Simulation summary

Compound; Space group; Case; Functional; Energy gap from paramagnetic DMFT [eV]
RhNi4; I4/m; double counting: fixed, kelvin: 600; r2SCAN+DMFT at 600 K with a fixed double counting, paramagnetic; 0.0